Simulation summary

hexagonal LaPd₆Si₄ (P6̄m2) was studied in r²SCAN, where its plasma frequency equals 3.68 eV, its RMS Fermi velocity equals 4.62 ×10⁵ m/s, its resistivity–mean free path product (ρλ) equals 18.3 ×10⁻¹⁶ Ω m², its ħω_p,min equals 3.29 eV, its largest principal value of ω_p equals 4.37 eV and its resistivity–mean free path product along the best axis equals 12.2 ×10⁻¹⁶ Ω m².
hexagonal NdRhSn (P6̄2m) was studied in r²SCAN, where its plasma frequency equals 2.90 eV, its RMS Fermi velocity equals 2.98 ×10⁵ m/s, its resistivity–mean free path product (ρλ) equals 19.8 ×10⁻¹⁶ Ω m², its ħω_p,min equals 2.67 eV, its largest principal value of ω_p equals 3.31 eV and its resistivity–mean free path product along the best axis equals 15.2 ×10⁻¹⁶ Ω m².
tetragonal CuMgPd₂ (I4/mmm) was studied in r²SCAN, where its plasma frequency equals 5.46 eV, its RMS Fermi velocity equals 9.18 ×10⁵ m/s, its resistivity–mean free path product (ρλ) equals 15.5 ×10⁻¹⁶ Ω m², its ħω_p,min equals 5.20 eV, its largest principal value of ω_p equals 5.59 eV and its resistivity–mean free path product along the best axis equals 15.0 ×10⁻¹⁶ Ω m².
orthorhombic AuGa₃Pd (Immm) was studied in r²SCAN, where its plasma frequency equals 5.82 eV, its RMS Fermi velocity equals 8.21 ×10⁵ m/s, its resistivity–mean free path product (ρλ) equals 13.1 ×10⁻¹⁶ Ω m², its ħω_p,min equals 4.68 eV, its largest principal value of ω_p equals 7.30 eV and its resistivity–mean free path product along the best axis equals 9.31 ×10⁻¹⁶ Ω m².